Calculated properties

Bi2Mg4O9 [P-3c1] by r2SCAN -> frequency ω of the strongest infrared-active mode 447 1/cm, band strength A of the most intense IR absorption 1872 km/mol, infrared intensity sum 9389 km/mol, highest infrared-active longitudinal optical mode frequency 651 1/cm
Hf4 Ni1 Pt3 [Pm] by r2SCAN -> product of resistivity and electron mean free path along the least favourable axis 20.5 ×10⁻¹⁶ Ω m²
La1 O4 Sb1 [P2$_{1}$/c], 600 K by r2SCAN -> median free path ℓ of the phonons that carry heat 7.4 nm, thermal-conductivity-weighted median phonon group velocity 2.0 km s⁻¹, median τ$_{ph}$ (heat carriers) 3.5 ps
LiRh3 [Imm2] by r2SCAN -> interband contribution to ε$_{2}$ at 3 eV 14, interband contribution to ε$_{2}$ at 5 eV 5.1
AgPS2 [R-3] by HSE06 -> calculated E$_{g}$^dir 2.82 eV, bandgap calculated with spin–orbit coupling (SOC) 2.70 eV
Y5AsS4 [Immm] by r2SCAN -> interband contribution to ε$_{2}$ at 0.5 eV 21, interband contribution to ε$_{2}$ at 0.75 eV 5.7, interband contribution to ε$_{2}$ at 1 eV 2.6, interband contribution to ε$_{2}$ at 1.25 eV 1.6, interband contribution to ε$_{2}$ at 1.5 eV 1.2, interband contribution to ε$_{2}$ at 2 eV 0.99
Mg2 O4 Ti1 [P4$_{1}$22], neutral oxygen vacancy ($\mathrm{V_{O}}$), 8d site (0.26, 0.48, 0.98), O-rich conditions by r2SCAN -> formation energy E$_{f}$ 6.5 eV
WTe2 on PtSTe by r2SCAN+rVV10 with HSE06 band edges -> conduction band step from PtSTe to WTe$_{2}$ 0.143 eV
C6H2Ag2N2O4 [P43] by r2SCAN+rVV10 -> number of 2p electrons per nitrogen atom in filled states 3.3, occupied N 2p band center relative to the valence band maximum -5.26 eV, number of 1s electrons per hydrogen atom in filled states 0.6, occupied H 1s band center relative to the valence band maximum -6.65 eV
Ti2Co3Ni3 [Pmmm] by r2SCAN -> compression modulus 199 GPa
O6 P1 Sr3 [Cmc2$_{1}$] by r2SCAN -> ΔE$_{f}$ -2.9 eV atom⁻¹
Ag1 Cr1 Cu1 Fe1 O4 [P2/m] by r2SCAN+U -> calculated E$_{g}$^dir 1.44 eV
Ca1 In2 Ir4 Sn4 [I$\bar{4}$2m] by r2SCAN -> solar absorptance of an opaque sample 54 %, luminous transmittance of a 10 nm thick film 23 %, bandwidth of hyperbolic dispersion 0.00 eV, average interband ε₂ between 800 and 2500 nm 9.0
AgAuF5 [C2/c] by r2SCAN+rVV10 -> bandgap pressure coefficient α$_{P}$ -94.6 meV/GPa, calculated band-gap deformation potential dE_g/d ln V 2.33 eV, calculated hydrostatic deformation potential of the lowest direct gap (dE/d ln V) 1.41 eV, d ln M/d ln V 1.58, bulk modulus under hydrostatic loading 24.6 GPa
Sc6Fe2Au [Immm] by r2SCAN -> second-order elastic constant C$_{11}$ 123 GPa, second-order elastic constant C$_{12}$ 51.9 GPa, second-order elastic constant C$_{13}$ 53.0 GPa, second-order elastic constant C$_{22}$ 106 GPa, second-order elastic constant C$_{23}$ 62.6 GPa, second-order elastic constant C$_{33}$ 109 GPa
Br10 Ni1 Tb6 [P$\bar{1}$] by r2SCAN+rVV10 -> second-order elastic constant C$_{24}$ 0.3 GPa, second-order elastic constant C$_{25}$ -1.1 GPa, second-order elastic constant C$_{26}$ -9.4 GPa, second-order elastic constant C$_{34}$ -10.4 GPa, second-order elastic constant C$_{35}$ -6.0 GPa, second-order elastic constant C$_{36}$ 1.7 GPa
SrMg3SnN4 [I41/a] by r2SCAN -> ΔE$_{f}$ -0.8 eV atom⁻¹
Cu1 Mg4 Pt5 [P4/mmm] by r2SCAN -> electronic DOS at the Fermi energy 0.26 per eV per atom
NaLi2PbF8 [P2/m] by r2SCAN -> distance to the convex hull 66 meV atom⁻¹, crystal binding energy relative to isolated atoms 3.59 eV atom⁻¹, density ρ 4.47 g/cc, energy of formation including the spin-orbit interaction -2.397 eV atom⁻¹
Co2Mn3Fe(PO4)6 [P1] by r2SCAN+U -> shear modulus of elasticity 46.3 GPa, Young's modulus (Y) 126 GPa, Poisson's coefficient ν 0.36, density ρ 3.58 g/cc, bulk modulus under hydrostatic loading 147 GPa, elastic anisotropy (universal index) 2.3
Al1 Ga1 Ge1 N4 Zn1 [Pc] by HSE06 -> calculated E$_{g}$^dir 3.87 eV, density ρ 5.43 g/cc, formation energy ΔE$_{cp}$ relative to the most competing phases -2 meV atom⁻¹
Ga3 Ge2 In3 Pt1 [P$\bar{6}$2m] by r2SCAN -> Fermi-level density of states g(E$_{F}$) in the presence of SOC 0.39 per eV per atom
Ba1 Ga2 O4 [Cmc2$_{1}$] by r2SCAN (remark: signs depend on the cell's orientation) -> second harmonic generation (SHG) coefficient d$_{33}$ 2.54 pm/V, second harmonic generation (SHG) coefficient d$_{32}$ -1.96 pm/V, second harmonic generation (SHG) coefficient d$_{31}$ -0.44 pm/V
Ag2ScF5 [Immm], at 6 GPa by MACE-MPA-0 (machine-learned potential) -> V/N 14 Å3/atom
Cu6 La1 P2 [P4/mmm] by r2SCAN -> interband contribution to ε$_{2}$ at 3 eV 11, interband contribution to ε$_{2}$ at 5 eV 6.8
amorphous TiWSiO$_{x}$ (Ti:W:Si = 67:24:9) by r2SCAN+rVV10 (remark: a learned potential made the glass) -> specific heat capacity in the harmonic approximation at 100 K 0.198 kJ/(kg K), specific heat capacity in the harmonic approximation at 150 K 0.304 kJ/(kg K), specific heat capacity in the harmonic approximation at 200 K 0.387 kJ/(kg K), specific heat capacity in the harmonic approximation at 250 K 0.452 kJ/(kg K), specific heat capacity in the harmonic approximation at 300 K 0.501 kJ/(kg K), specific heat capacity in the harmonic approximation at 400 K 0.568 kJ/(kg K)
Ga6 La1 Pd1 [P4/mmm] by r2SCAN -> real part of the dielectric function at 633 nm 1.4, imaginary permittivity ε″ at 633 nm 23
B1 Be1 Ti1 [Imma] by r2SCAN -> V/N 10 Å3/atom
AgAs2 [C2/m] by HSE06 -> ΔE$_{f}$ 0.1 eV atom⁻¹
quaternary Heusler MnCoNiSn by r2SCAN -> PDOS(E$_{F}$) of manganese 3d orbitals per eV per atom of Mn 0.14, PDOS(E$_{F}$) of cobalt 3d orbitals per eV per atom of Co 0.12, PDOS(E$_{F}$) of nickel 3d orbitals per eV per atom of Ni 0.24, PDOS(E$_{F}$) of tin 5s orbitals per eV per atom of Sn 0.034, PDOS(E$_{F}$) of tin 5p orbitals per eV per atom of Sn 0.21
Al1 Mn3 N1 [Pm$\bar{3}$m], neutral nitrogen vacancy ($\mathrm{V_{N}}$) by r2SCAN+rVV10 -> change in total cell magnetization due to one vacancy 0.35 μ_B
Cu1 Ge2 Pt7 [I4/mmm] by r2SCAN -> nearest-neighbour Pt–Ge distance 2.52 Å, nearest-neighbour Pt–Cu distance 2.76 Å, shortest Pt–Pt bond length 2.76 Å